Simulation summary

MACE-MPA-0 (machine-learned potential) predicts that C2N5Ti7 in #12 (4 GPa) has an average volume per atom of 10 Å^3/atom.
HSE06 with spin-orbit coupling where it matters, at 300 K gives CuAl3As2Te2 in P-4m2 a density of states effective mass for electrons mde with the HSE06 hybrid functional of 0.96 m_e.
r2SCAN predicts that CsH5O6P2 in #15 has a shortest H–O distance of 1.02 angstrom, a shortest H–P distance of 1.40 angstrom, a shortest P–O distance of 1.50 angstrom and a shortest Cs–O distance of 3.13 angstrom.
HSE06 gives S2ScTl in #194 a theoretical direct gap Eg^dir of 2.68 eV.
r²SCAN+U gives FeLi4O6Zr in #5 a shortest Fe–O distance of 1.85 angstrom, a shortest Li–O distance of 2.03 angstrom and a shortest Zr–O distance of 2.05 angstrom.
WC gives Ba2LiO6Ru in #225 an average volume per atom of 13 Å^3/atom.
r2SCAN predicts that CuNi2Pt in #119 has a L* value of 85, a redness (a*) of 0.00, a CIELAB yellow-blue coordinate b* of 4 and a CIELAB chroma C* of 4.
r2SCAN predicts that C2WY(001) in #62 has a surface formation energy of 1.8 J m-2.